In6Pt4Sr in I-42m, no. 121
functional: r²SCAN
volume: 22.6 Å³/atom

B2FeRuY in I-4m2, no. 119
functional: r²SCAN
logarithmic volume derivative of the magnetic moment: -0.35
incompressibility K: 101 GPa

Ga2Pu in P6/mmm, no. 191
functional: r²SCAN
plasma frequency: 3.35 eV
Fermi velocity v_F (rms): 3.61 ×10⁵ m/s
product of resistivity and mean free path: 17.6 ×10⁻¹⁶ Ω m²
lowest Drude plasma frequency: 3.34 eV
maximum plasma energy ħω_p: 3.37 eV
figure of merit ρλ along the optimal transport axis: 17.3 ×10⁻¹⁶ Ω m²

Ag2FeGeSe4 in Pmn21, no. 31
functional: r²SCAN
energy above hull (E_hull): 19 meV per atom
cohesive energy E_c: 3.32 eV per atom
density ρ: 5.53 g/cc

Mn3O12Ra4Y in R-3m, no. 166
functional: r²SCAN+U
plasma frequency: 0.76 eV
Fermi velocity v_F (rms): 0.67 ×10⁵ m/s
product of resistivity and mean free path: 66.9 ×10⁻¹⁶ Ω m²
lowest Drude plasma frequency: 0.63 eV
maximum plasma energy ħω_p: 0.81 eV
figure of merit ρλ along the optimal transport axis: 61.1 ×10⁻¹⁶ Ω m²

Cs2BaUSe4 in P2/m
functional: r²SCAN+rVV10
b-axis hole mass m_h,b: 0.81 m_e
hole effective mass at 3° from the a* axis: 15 m_e

CoCuGaSc in F-43m, no. 216
functional: r²SCAN + spin-orbit coupling
magnetocrystalline anisotropy coefficient: -0.15 MJ/m³
magnetocrystalline anisotropy (MCA): -0.052 meV per magnetic atom

scandium oxysulfide (0001) on tetragonal hafnium oxide (101)
functional: r²SCAN+rVV10
work of separation per unit area: 2.72 J m⁻²
minimum distance across the interface d_min: 2.00 Å
interfacial dipole energy: -0.800 eV

Cl6NpRb2 in Fm-3m, no. 225
functional: r²SCAN+rVV10
energy above hull (E_hull): 6 meV per atom
cohesive energy E_c: 3.94 eV per atom
density ρ: 3.80 g/cc
formation energy with SOC: -2.328 eV per atom

BiGeSeTe2 in C2, no. 5, +0.5% biaxial strain in the (001) plane
functional: r²SCAN+D3(BJ)
longest Ge–neighbour distance in the first coordination sphere: 2.594 Å
lattice strain perpendicular to the (001) planes: -0.424 %

Y3InO6 in Cmc21
functional: r²SCAN
average vibrational frequency of the yttrium atoms: 192 1/cm
average vibrational frequency of the indium atoms: 166 1/cm
average vibrational frequency of the oxygen atoms: 405 1/cm

CsS2SeV in P-1, no. 2
functional: r²SCAN+rVV10
V NQCC (absolute value): 6.45 MHz
V NQR frequency ν_NQR (highest line): 1.37 MHz
V_zz(Se): 46.5 ×10²¹ V/m²
(V_xx − V_yy)/V_zz at the Se site: 0.23

BiMgCo3O8 in R-3m, at 600 K
functional: r²SCAN+U
cutoff frequency for 50% of the phonon heat transport: 86 1/cm
cutoff frequency for 90% of the phonon heat transport: 260 1/cm

IrNiRhRu in R3m, no. 160
functional: r²SCAN
Ni 3d partial density of states at the Fermi level per eV per Ni atom: 1.43
Ru 4d partial density of states at the Fermi level per eV per Ru atom: 1.15
Rh 4d partial density of states at the Fermi level per eV per Rh atom: 1.08
Ir 5d partial density of states at the Fermi level per eV per Ir atom: 0.87

Ba2C2F3O6Y in Pbcn, no. 60
functional: r²SCAN
electron effective mass along the c axis: 2.0 m_e
electron effective mass m_e* along the b direction: 5.2 m_e
electron m* (∥ a): 17 m_e

Fe(C4H4N8)(SCN)2·2H2O in P-1, no. 2
functional: r²SCAN+rVV10
V_zz(Fe): 5.76 ×10²¹ V/m²
(V_xx − V_yy)/V_zz at the Fe site: 0.14
V_zz(O): -12.8 ×10²¹ V/m²
(V_xx − V_yy)/V_zz at the O site: 0.62
O NQCC (absolute value): 7.90 MHz
O NQR frequency ν_NQR (highest line): 2.22 MHz